Calculated properties

Compound & Space group & Functional & Result \\
\hline
Cs₄IO₆(IO₃)₂ & R3̄m & DFT (r2SCAN) & volume of the conventional unit cell (hexagonal axes, 57 atoms) 1162 Å³ \\
MoNi₅ & P6̄2m & vdW-DF-cx & volume of the conventional unit cell 66.93 Å³; number of formula units Z 1 \\
CaTe & F-43m & TM & volume of the conventional unit cell (Z = 4) 349.3 Å³; volume per atom 43.66 Å³ \\
PbSiAs₂ & R3m & DFT (LDA) & volume of the conventional unit cell (hexagonal axes, Z = 3) 332.3 Å³; volume per atom 27.69 Å³ \\
Tl₃GaF₆ & Fm3̄m & r2SCAN+rVV10 & volume of the conventional unit cell 708.4 Å³; number of formula units Z 4 \\
RbSn(CO₃)F & Cm & DFT (r2SCAN) & volume of the conventional unit cell 250.9 Å³; number of formula units Z 2 \\
Cd₈SeSTe₆ & Pm & PET-OMAD-S (machine-learned potential) & volume of the conventional unit cell (16 atoms) 514.8 Å³ \\
NaCl-type scandium monobismuthide & - & DFT (PBEsol) & volume of the conventional unit cell (8 atoms) 209.9 Å³ \\
Y₂CuZn₄Ga₃ & P4̄m2 & PET-OMat-S (machine-learned potential) & volume of the conventional unit cell (Z = 1) 180.9 Å³ \\
ZrVSi & P4/nmm & PET-OMAD-S (machine-learned potential) & volume of the conventional unit cell 95.56 Å³; number of atoms in the cell 6 \\
aluminum triiodide & P2₁/c & r2SCAN+rVV10 & volume of the conventional unit cell 654.9 Å³; number of formula units Z 4 \\
YAgSeTe & R3̄m & DFT (PBEsol) & volume of the conventional unit cell (hexagonal axes, 24 atoms) 626.3 Å³ \\